Simulation summary

With MACE-MPA-0 (machine-learned potential), we obtain for aluminum antimonide (AlSb) (F-43m, no. 216) a volume of the unit cell of 239.3 Å³ and a number of atoms in the cell of 8.

Calculations on Cd3STe5Zn3 (Cm, no. 8) with PET-OMAD-S (machine-learned potential) yield a cell volume V of 702.5 Å³ and a number of atoms in the cell of 24.

With r2SCAN meta-GGA, we obtain for Al2FeTe4 (I-4, no. 82) a unit-cell volume of 437.9 Å³, a number of atoms in the cell of 14 and a volume per atom of 31.28 Å³.

Calculations on Au2BaSn2 (I4/mmm, no. 139) with HSE06 hybrid DFT yield a unit-cell volume of 265.8 Å³ and a number of atoms in the cell of 10.

Calculations on LiSc2NiSi2 (P-62m) with r2SCAN meta-GGA yield a volume of the conventional unit cell of 285.8 Å³, a number of formula units Z of 3 and a volume per atom of 15.88 Å³.

With r2SCAN meta-GGA, we obtain for ferroelectric tin thiohypodiphosphate a volume of the unit cell (Z = 2) of 493.6 Å³.

Calculations on LiNa2SbSe4 (I-4, no. 82) with r2SCAN meta-GGA yield a unit cell volume (Z = 2) of 442.4 Å³.

With r2SCAN meta-GGA, we obtain for AuCuHf (P4/mmm, no. 123) a volume of the unit cell of 100.1 Å³ and a number of atoms in the cell of 6.

With BEEF-vdW, we obtain for Cu8NiPt (P4/m, no. 83) a unit cell volume (Z = 1) of 125.5 Å³.

With r2SCAN meta-GGA, we obtain for Al3Ge2Pt6Si (P2_1, no. 4) a cell volume V (24 atoms) of 359.8 Å³.

Calculations on InMoTi2 (P4/mmm, no. 123) with r2SCAN meta-GGA yield a unit cell volume (Z = 1) of 69.56 Å³.

With DFT (PBEsol), we obtain for AgCaPSr (F-43m, no. 216) a unit cell volume (Z = 4) of 384.9 Å³.

With LAK, we obtain for epsilon-FeSi (P213) a cell volume of 87.30 Å³, a number of atoms in the cell of 8 and a volume per atom of 10.91 Å³.

With r2SCAN meta-GGA, we obtain for AuN12Rb (C2/c, no. 15) a unit cell volume of 904.4 Å³ and a number of formula units Z of 4.

Calculations on PaCCl (C2/m) with r2SCAN+rVV10 yield a unit-cell volume of 239.2 Å³ and a number of atoms in the cell of 12.

With PET-OMat-S (machine-learned potential), we obtain for Br2Cl3Na5 (Immm, no. 71) a cell volume of 497.7 Å³ and a number of formula units Z of 2.

With HSE06 hybrid DFT, we obtain for ZrTiAg (P4/nmm) a unit-cell volume (Z = 2) of 114.9 Å³.

With r2SCAN meta-GGA, we obtain for BaNb2O15Sr4Ta2 (P3m1, no. 156) a volume of the conventional unit cell of 326.0 Å³, a number of atoms in the cell of 24 and a volume per atom of 13.58 Å³.

Calculations on MoTa2Ti (P4/mmm, no. 123) with DFT (PBEsol) yield a volume of the conventional unit cell (4 atoms) of 66.77 Å³ and a volume per atom of 16.69 Å³.

Calculations on Ga8GePt6 (R-3, no. 148) with r2SCAN meta-GGA yield a unit cell volume (hexagonal axes) of 743.5 Å³, a number of atoms in the cell of 45 and a volume per atom of 16.52 Å³.

With DFT (PBEsol), we obtain for AuSnSb (P3m1) a volume of the unit cell (3 atoms) of 73.13 Å³.

Calculations on PbPo2Sn (R-3m, no. 166) with PET-MAD-S 1.6 (machine-learned potential) yield a volume of the conventional unit cell (hexagonal axes) of 429.2 Å³ and a number of atoms in the cell of 12.

Calculations on Au4Mo (I4/m, no. 87) with r2SCAN meta-GGA yield a conventional cell volume of 170.6 Å³ and a number of formula units Z of 2.

Calculations on Co2O5Y2 (P4_2/m, no. 84) with r2SCAN meta-GGA yield a unit cell volume of 206.4 Å³ and a number of atoms in the cell of 18.